EuYPt (Pnma) by PBE+U -> conventional cell volume 333.8 Å³, number of atoms in the cell 12
ThCoAsH2 (P63/mmc) by DFT (r2SCAN) -> conventional cell volume 123.2 Å³, number of formula units Z 2
In₂La₄CaSrN₂ (I4/mmm) by DFT (PBEsol) -> conventional cell volume 516.9 Å³, number of formula units Z 2
scheelite-type KTcO4 (I41/a) by revPBE -> conventional cell volume (24 atoms) 480.9 Å³
MgLaPdAg (R3m) by DFT (LDA) -> conventional cell volume (hexagonal axes, Z = 3) 257.5 Å³
MnMgCaN₂ (P3m1) by DFT (r2SCAN) -> conventional cell volume 64.65 Å³, number of formula units Z 1
KBiTe2 (I4/mcm) by r²SCAN+rVV10 -> conventional cell volume (Z = 4) 580.5 Å³
La2MgPdO6 (P21/c) by DFT (PBE) -> conventional cell volume 253.8 Å³, number of atoms in the cell 20
CsGeI3 (P4/mbm) by revPBE+D3(BJ) -> conventional cell volume 418.4 Å³, number of formula units Z 2, volume per atom 41.84 Å³
ZrSeTe (P-6m2) by PBE+D3(BJ) -> conventional cell volume 158.8 Å³, number of atoms in the cell 6, volume per atom 26.46 Å³
anti-Ruddlesden-Popper Ca₄P₂O by PET-OMat-S (machine-learned potential) -> conventional cell volume 307.4 Å³, number of formula units Z 2
Ni₂Si (P6̄2m) by AM05 -> conventional cell volume (Z = 3) 94.89 Å³
GaNa₂BO₄ (P1̄) by DFT (r2SCAN) -> conventional cell volume 165.1 Å³, number of atoms in the cell 16, volume per atom 10.32 Å³
CdSnP2 (Pmn21) by DFT (r2SCAN) -> conventional cell volume (Z = 2) 206.2 Å³, volume per atom 25.78 Å³
ScZr4In (Cmmm) by DFT (PBEsol) -> conventional cell volume (Z = 2) 264.2 Å³
Mn₃Ni₂Li₁₀O₁₅ (C2/m) by r²SCAN+U -> conventional cell volume (120 atoms) 969.6 Å³
Ti4C3N (Pm-3m) by r²SCAN+rVV10 -> conventional cell volume (8 atoms) 79.18 Å³
AlGa₂AsSb₂ (Imm2) by DFT (r2SCAN) -> conventional cell volume 322.4 Å³, number of formula units Z 2
Sc₂LiO₃H (Immm) by DFT (PBEsol) -> conventional cell volume (Z = 2) 119.6 Å³
Cd4ZnS2Te3 (R3m) by PBE0 -> conventional cell volume (hexagonal axes) 895.2 Å³, number of atoms in the cell 30
Ge₃Sn₂C₃ (P3m1) by PET-OMat-S (machine-learned potential) -> conventional cell volume 133.4 Å³, number of atoms in the cell 8
Ga₂MgS₄ (I4̄2m) by r²SCAN+rVV10 -> conventional cell volume (14 atoms) 302.5 Å³
CaMgTiO4 (Pnma) by DFT (r2SCAN) -> conventional cell volume 366.2 Å³, number of formula units Z 4, volume per atom 13.08 Å³
AlIn₂As₃ (P6₃mc) by DFT (r2SCAN) -> conventional cell volume 318.3 Å³, number of formula units Z 2, volume per atom 26.53 Å³